Within linear response in r2SCAN, Li2NiSi (F-43m) is found to have an electron-phonon mass enhancement parameter λ at the r2SCAN level of 0.36.